Simulation summary

Hf2AuNi (Amm2) / DFT-PBEsol / cell volume (Z = 2): 141.5 Å³
Sc2GaAlTe6 (Cm) / DFT-r2SCAN / conventional cell volume (20 atoms): 626.0 Å³ / volume per atom: 31.30 Å³
LiScMo2O8 (P-3m1) / DFT-r2SCAN / conventional cell volume (12 atoms): 168.5 Å³
SnGeSeTe (Pm) / r²SCAN+rVV10 / volume of the unit cell: 223.6 Å³ / number of formula units Z: 2 / volume per atom: 27.95 Å³